First-principles data

Calculations on ZnCdGeSe4 (I-4) with r2SCAN+rVV10 yield a net moment per formula unit of 0.00 μB. With rev-vdW-DF2, we obtain for BaSrIrBiO6 (P1) (remark: another spin order may be lower) a net moment per formula unit of 1.65 μB. Calculations on MnK6Se4 (P6_3mc) with r2SCAN+rVV10 yield a net moment per formula unit of 0.00 μB. With PBE0, we obtain for CaHfBr6 (R-3) a net moment per formula unit of 0.00 μB. With r2SCAN+rVV10, we obtain for TiTeS (P3m1) a net moment per formula unit of 0.00 μB. With r2SCAN+rVV10, we obtain for praseodymium monobismuthide (PrBi) (Fm-3m) (remark: 4f moments left out) a net moment per formula unit of 0.00 μB. With r2SCAN+U, we obtain for MoK3O4 (Pmn2_1) a net moment per formula unit of 1.00 μB. Calculations on UPt2Sn (P63/mmc) with PBEsol+SOC (remark: doubtful; other calculations of this phase find no net moment) yield a net moment per formula unit of 0.68 μB. Calculations on CrInO3 (Pna2_1) with HSE03 (remark: another spin order may be lower) yield a net moment per formula unit of 3.0 μB. With r²SCAN, we obtain for Pt3Rh2V (Fddd) a net moment per formula unit of 0.34 μB. Calculations on VMnInH6 (P312) with PBEsol+SOC (remark: another spin order may be lower) yield a net moment per formula unit of 0.98 μB. Calculations on rhombohedral copper(I) ferrite with r2SCAN+U+rVV10 yield a net moment per formula unit of 0.00 μB. With HSE06+D3, we obtain for MgGe4Se2 (R-3m) a net moment per formula unit of 0.00 μB. With r²SCAN, we obtain for CdCr2Te4 (Fd-3m) a net moment per formula unit of 6.00 μB. Calculations on WOsNaO6 (R3) with HSE yield a net moment per formula unit of 0.00 μB. Calculations on AgCo2NiF8 (Cmmm) with HSE (remark: not the ground state) yield a net moment per formula unit of 9.0 μB. Calculations on SnYLi (P6_3mc) with r²SCAN yield a net moment per formula unit of 0.00 μB. With r²SCAN, we obtain for SnSc2Sb (R-3m) a net moment per formula unit of 0.00 μB. With HSE, we obtain for USb (Pm-3m) a net moment per formula unit of 3.02 μB. Calculations on FeTb16P15 (Im-3m) with r²SCAN (remark: 4f moments left out; the magnetic order is undecided) yield a net moment per formula unit of 2.77 μB. Calculations on Sr2CoRuO6 (P-1) with r²SCAN yield a net moment per formula unit of 0.00 μB. With GGA-PBE, we obtain for Ta3LiB6 (Amm2) a net moment per formula unit of 0.00 μB. Calculations on IrCo3Si2P2 (P2_1) with r²SCAN yield a net moment per formula unit of 0.00 μB. With r²SCAN, we obtain for In4Zr9C6 (P6_3/mmc) a net moment per formula unit of 0.00 μB.